DFT results

At the r²SCAN+rVV10 level, S8 Sb3 Ti1 (space group #166) shows a mean atoms-in-molecules (AIM) charge on Ti of 1.83 e, a mean atoms-in-molecules (AIM) charge on Sb of 1.50 e and a mean atoms-in-molecules (AIM) charge on S of -0.79 e.
At the r2SCAN meta-GGA level, Fe1 Ni1 V6 (space group #200) shows a mean atoms-in-molecules (AIM) charge on V of 0.50 e, a mean atoms-in-molecules (AIM) charge on Fe of -1.49 e and a mean atoms-in-molecules (AIM) charge on Ni of -1.53 e.
At the r²SCAN+rVV10 level, ordered W₀.₅Mo₀.₅Te₀.₅SeS₀.₅ (space group #156) shows a mean atoms-in-molecules (AIM) charge on W of 0.91 e, a mean atoms-in-molecules (AIM) charge on Mo of 1.21 e, a mean atoms-in-molecules (AIM) charge on Te of -0.30 e, a mean atoms-in-molecules (AIM) charge on Se of -0.56 e and a mean atoms-in-molecules (AIM) charge on S of -0.70 e.
According to r2SCAN meta-GGA, SrEuSi (space group Pnma) has a mean atoms-in-molecules (AIM) charge on Sr of 1.28 e, a mean atoms-in-molecules (AIM) charge on Eu of 1.06 e and a mean atoms-in-molecules (AIM) charge on Si of -2.35 e.
At the r²SCAN+U level, F5 Hg2 Mo1 (space group #12) shows a mean atoms-in-molecules (AIM) charge on Hg of 0.48 e, a mean atoms-in-molecules (AIM) charge on Mo of 2.58 e and a mean atoms-in-molecules (AIM) charge on F of -0.71 e.
At the r²SCAN+rVV10 level, C₁₇H₁₆ClNO₂ (space group #2) shows a mean atoms-in-molecules (AIM) charge on C of 0.18 e, a mean atoms-in-molecules (AIM) charge on H of 0.06 e, a mean atoms-in-molecules (AIM) charge on O of -1.17 e, a mean atoms-in-molecules (AIM) charge on N of -1.38 e and a mean atoms-in-molecules (AIM) charge on Cl of -0.26 e.
According to r²SCAN+U, NaCo2F6 (space group C2/m) has a mean atoms-in-molecules (AIM) charge on Na of 0.92 e, a mean atoms-in-molecules (AIM) charge on Co of 1.79 e and a mean atoms-in-molecules (AIM) charge on F of -0.75 e.
At the r2SCAN meta-GGA level, Ce1 O6 Se2 (space group #14) shows a mean atoms-in-molecules (AIM) charge on Ce of 2.51 e, a mean atoms-in-molecules (AIM) charge on Se of 2.13 e and a mean atoms-in-molecules (AIM) charge on O of -1.13 e.
At the r²SCAN+rVV10 level, Au2 Ba1 S1 Se3 Si1 (space group #1) shows a mean atoms-in-molecules (AIM) charge on Ba of 1.54 e, a mean atoms-in-molecules (AIM) charge on Au of -0.01 e, a mean atoms-in-molecules (AIM) charge on Si of 2.29 e, a mean atoms-in-molecules (AIM) charge on Se of -0.91 e and a mean atoms-in-molecules (AIM) charge on S of -1.10 e.
At the r2SCAN meta-GGA level, Ce1 Cs2 O4 Sr1 (space group #10) shows a mean atoms-in-molecules (AIM) charge on Cs of 0.79 e, a mean atoms-in-molecules (AIM) charge on Sr of 1.57 e, a mean atoms-in-molecules (AIM) charge on Ce of 2.27 e and a mean atoms-in-molecules (AIM) charge on O of -1.36 e.
According to r2SCAN meta-GGA, GdS (space group Fm-3m) has a mean atoms-in-molecules (AIM) charge on Gd of 1.61 e and a mean atoms-in-molecules (AIM) charge on S of -1.61 e.
According to r2SCAN meta-GGA, Au1 Ca4 Ga1 (space group #15) has a mean atoms-in-molecules (AIM) charge on Ca of 1.24 e, a mean atoms-in-molecules (AIM) charge on Au of -2.17 e and a mean atoms-in-molecules (AIM) charge on Ga of -2.78 e.
According to r²SCAN+rVV10, ordered MgI₀.₅Br₁.₅ (space group #164) has a mean atoms-in-molecules (AIM) charge on Mg of 1.70 e, a mean atoms-in-molecules (AIM) charge on I of -0.81 e and a mean atoms-in-molecules (AIM) charge on Br of -0.87 e.
According to r²SCAN+U, Na3Cu2IrO6 (space group C2/m) has a mean atoms-in-molecules (AIM) charge on Na of 0.87 e, a mean atoms-in-molecules (AIM) charge on Cu of 1.17 e, a mean atoms-in-molecules (AIM) charge on Ir of 1.97 e and a mean atoms-in-molecules (AIM) charge on O of -1.15 e.
At the r2SCAN meta-GGA level, Ag1 Ga9 Mg2 (space group #123) shows a mean atoms-in-molecules (AIM) charge on Mg of 1.58 e, a mean atoms-in-molecules (AIM) charge on Ag of -0.17 e and a mean atoms-in-molecules (AIM) charge on Ga of -0.33 e.
According to r²SCAN+rVV10, BaLaPdSe3 (space group Cmcm) has a mean atoms-in-molecules (AIM) charge on Ba of 1.44 e, a mean atoms-in-molecules (AIM) charge on La of 1.79 e, a mean atoms-in-molecules (AIM) charge on Pd of -0.11 e and a mean atoms-in-molecules (AIM) charge on Se of -1.04 e.
At the r2SCAN meta-GGA level, Pd1 Zn1 Zr2 (space group #139) shows a mean atoms-in-molecules (AIM) charge on Zr of 1.14 e, a mean atoms-in-molecules (AIM) charge on Pd of -1.49 e and a mean atoms-in-molecules (AIM) charge on Zn of -0.80 e.
According to r2SCAN meta-GGA, Ag1 Sn1 Tm1 (space group #186) has a mean atoms-in-molecules (AIM) charge on Tm of 1.58 e, a mean atoms-in-molecules (AIM) charge on Ag of -0.80 e and a mean atoms-in-molecules (AIM) charge on Sn of -0.78 e.
At the r²SCAN+U level, BaMoOF4 (space group Pbcm) shows a mean atoms-in-molecules (AIM) charge on Ba of 1.76 e, a mean atoms-in-molecules (AIM) charge on Mo of 2.48 e, a mean atoms-in-molecules (AIM) charge on O of -1.15 e and a mean atoms-in-molecules (AIM) charge on F of -0.77 e.
At the r2SCAN meta-GGA level, ScPt2Si2 (space group C2/m) shows a mean atoms-in-molecules (AIM) charge on Sc of 1.69 e, a mean atoms-in-molecules (AIM) charge on Pt of -1.53 e and a mean atoms-in-molecules (AIM) charge on Si of 0.68 e.
According to r2SCAN meta-GGA, Ba5 Rh1 (space group #51) has a mean atoms-in-molecules (AIM) charge on Ba of 0.40 e and a mean atoms-in-molecules (AIM) charge on Rh of -1.99 e.
At the r2SCAN meta-GGA level, Au1 Co2 La5 (space group #140) shows a mean atoms-in-molecules (AIM) charge on La of 0.94 e, a mean atoms-in-molecules (AIM) charge on Co of -1.47 e and a mean atoms-in-molecules (AIM) charge on Au of -1.78 e.
According to r2SCAN meta-GGA, As1 C2 Nb4 Sn1 (space group #187) has a mean atoms-in-molecules (AIM) charge on Nb of 1.39 e, a mean atoms-in-molecules (AIM) charge on Sn of -0.67 e, a mean atoms-in-molecules (AIM) charge on C of -1.88 e and a mean atoms-in-molecules (AIM) charge on As of -1.12 e.
At the r2SCAN meta-GGA level, Sr3Zn4Ga2 (space group C2/m) shows a mean atoms-in-molecules (AIM) charge on Sr of 1.36 e, a mean atoms-in-molecules (AIM) charge on Zn of -0.57 e and a mean atoms-in-molecules (AIM) charge on Ga of -0.91 e.
According to r²SCAN+rVV10, C2H8CuMoN2O4 (space group P21/c) has a mean atoms-in-molecules (AIM) charge on N of -1.13 e, a mean atoms-in-molecules (AIM) charge on H of 0.24 e, a mean atoms-in-molecules (AIM) charge on Cu of 1.19 e, a mean atoms-in-molecules (AIM) charge on Mo of 2.68 e, a mean atoms-in-molecules (AIM) charge on C of 0.34 e and a mean atoms-in-molecules (AIM) charge on O of -1.05 e.
At the r²SCAN+U level, Ba2 Mn1 O6 Pd1 (space group #166) shows a mean atoms-in-molecules (AIM) charge on Ba of 1.62 e, a mean atoms-in-molecules (AIM) charge on Mn of 1.97 e, a mean atoms-in-molecules (AIM) charge on Pd of 1.43 e and a mean atoms-in-molecules (AIM) charge on O of -1.11 e.
At the r2SCAN meta-GGA level, B6 Fe1 Rh12 (space group #204) shows a mean atoms-in-molecules (AIM) charge on Fe of 0.69 e, a mean atoms-in-molecules (AIM) charge on Rh of -0.13 e and a mean atoms-in-molecules (AIM) charge on B of 0.15 e.
At the r2SCAN meta-GGA level, Ca2NiAl4Ge2 (space group I4/mmm) shows a mean atoms-in-molecules (AIM) charge on Ca of 1.32 e, a mean atoms-in-molecules (AIM) charge on Ni of -4.06 e, a mean atoms-in-molecules (AIM) charge on Al of 1.55 e and a mean atoms-in-molecules (AIM) charge on Ge of -2.38 e.
At the r2SCAN meta-GGA level, Mg3 Ni4 Sc1 (space group #123) shows a mean atoms-in-molecules (AIM) charge on Sc of 1.46 e, a mean atoms-in-molecules (AIM) charge on Mg of 1.56 e and a mean atoms-in-molecules (AIM) charge on Ni of -1.53 e.
According to r2SCAN meta-GGA, Au2 Pd2 Ta1 (space group #12) has a mean atoms-in-molecules (AIM) charge on Ta of 1.68 e, a mean atoms-in-molecules (AIM) charge on Pd of -0.33 e and a mean atoms-in-molecules (AIM) charge on Au of -0.51 e.
At the r2SCAN meta-GGA level, As4 Hf1 Ni2 Pd2 Zr2 (space group #6) shows a mean atoms-in-molecules (AIM) charge on Hf of 1.77 e, a mean atoms-in-molecules (AIM) charge on Zr of 1.61 e, a mean atoms-in-molecules (AIM) charge on Ni of -0.17 e, a mean atoms-in-molecules (AIM) charge on Pd of -0.46 e and a mean atoms-in-molecules (AIM) charge on As of -0.93 e.
According to r2SCAN meta-GGA, Ga1 La2 N1 Y1 (space group #123) has a mean atoms-in-molecules (AIM) charge on La of 1.25 e, a mean atoms-in-molecules (AIM) charge on Y of 1.45 e, a mean atoms-in-molecules (AIM) charge on Ga of -2.02 e and a mean atoms-in-molecules (AIM) charge on N of -1.95 e.